First-principles data

SevenNet-0 (machine-learned potential) predicts that MgBeGeSiAs₄ (space group I4̄, tetragonal) has a heat of formation of -0.23 eV/atom.
r²SCAN+rVV10 predicts that KTlSnBr6 (space group P-31c) has a first-neighbor distance r(Sn–Br) of 2.63 Å, a first-neighbor distance r(K–Br) of 3.26 Å and a first-neighbor distance r(Tl–Br) of 3.27 Å.
r²SCAN+D4 gives mitrofanovite Pt3Te4 (space group R-3m) a bulk modulus B0 of 62 GPa.
DFT (r2SCAN) gives InBr₃ (space group Fddd, orthorhombic) a heat of formation of -1.02 eV/atom. In experiments on InBr3 (C2/m), the formation enthalpy is -429 kJ/mol (298 K).
r²SCAN+U predicts that low-temperature tetragonal (LTT) Nd₂NiO₄ (at 300 K) has a κL of 3.5 W/m·K, a κL (isotopically pure) of 3.5 W/m·K, a lattice thermal conductivity including grain-boundary scattering (100 nm grains) of 2.8 W/m·K, a lattice thermal diffusivity αL of 1.3 mm²/s, a volumetric heat capacity at constant volume of 2.61 MJ/(m³ K) and a heat-capacity-weighted mean anharmonic linewidth relative to frequency (%) of 4.3.
DFT (r2SCAN) predicts that CaAl (space group Pmmn) has a ⟨V_Bader⟩(Ca) of 17.1 Å^3 and a ⟨V_Bader⟩(Al) of 35.2 Å^3.
r²SCAN with HSE06 band edges predicts that hydrogen in an interstitial position in SrO₂ (space group C2/c, monoclinic) (in equilibrium with the phases into which the crystal would decompose) has a ΔEf(q = +1) with the Fermi energy at the VBM of 0.65 eV, a ΔEf(q = 0) with the Fermi energy at the VBM of 1.16 eV and a ΔEf(q = -1) with the Fermi energy at the VBM of 2.86 eV.
r²SCAN+rVV10 predicts that CuSnTe₂ (space group P2/m, monoclinic) has a DOS at EF of 0.27 per eV per atom.